Computed values

rev-vdW-DF2 predicts that trigonal TiTeSe (P3m1) has a barrier to sliding, at the harder gap if there are two of 1.58 meV/Å².